Calculations on Hf3Zr [No. 44] with r2SCAN meta-GGA yield an electrons per atom (filled shells, Hf 5d) of 3.0, a band centre from the Fermi level (filled shells, Hf 5d) of -1.73 eV, an electrons per atom (filled shells, Zr 4d) of 3.1 and a band centre from the Fermi level (filled shells, Zr 4d) of -1.71 eV.
Calculations on CaLa3Mn4O10 [No. 7] with r2SCAN+U yield an electrons per atom (filled shells, O 2p) of 5.0 and a band centre from the valence band top (filled shells, O 2p) of -3.96 eV.
Calculations on CsRbCeBr6 [No. 163] with r2SCAN+rVV10 yield an electrons per atom (filled shells, Cs 5p) of 6.0, a band centre from the valence band top (filled shells, Cs 5p) of -6.43 eV, an electrons per atom (filled shells, Rb 4p) of 6.0, a band centre from the valence band top (filled shells, Rb 4p) of -8.98 eV, an electrons per atom (filled shells, Ce 5d) of 2.0 and an electrons per atom (filled shells, Ce 4f) of 1.0.
Calculations on Rh4CuGe2 [No. 166] with r2SCAN meta-GGA yield an electrons per atom (filled shells, Rh 4d) of 8.4, a band centre from the Fermi level (filled shells, Rh 4d) of -2.48 eV, an electrons per atom (filled shells, Cu 3d) of 9.7, a band centre from the Fermi level (filled shells, Cu 3d) of -2.75 eV, an electrons per atom (filled shells, Ge 4s) of 1.4 and a band centre from the Fermi level (filled shells, Ge 4s) of -9.58 eV.